DFT results

* Ga8TeSe7 (space group No. 156): r²SCAN+D3(BJ) unit-cell edge length a 3.797 Å, c 32.41 Å, ρ 5.080 g/cm3, nearest-neighbor distance averaged over all atoms 2.456 Å, shortest center-to-vertex distance in the Te coordination polyhedron 2.589 Å, largest Te–ligand distance in the first coordination shell 2.589 Å
* CoAlCl6 (space group No. 5): r²SCAN+rVV10 unit-cell edge length a 5.815 Å, length of lattice vector b 10.06 Å, c 5.997 Å, ρ 2.976 g/cm3, nearest-neighbor distance averaged over all atoms 2.255 Å
* C15 YRh2: DFT-PBEsol unit-cell edge length a 7.444 Å; vs experiment: a = 7.498 Å (MgCu2 type (C15))
* Rb3KCa2Pb2 (space group No. 6), +0.5% biaxial strain parallel to (100): DFT-r2SCAN unit-cell edge length a 7.467 Å, length of lattice vector b 7.541 Å, c 7.627 Å, ρ 3.126 g/cm3, nearest-neighbor distance averaged over all atoms 3.542 Å, shortest center-to-vertex distance in the Rb coordination polyhedron 3.944 Å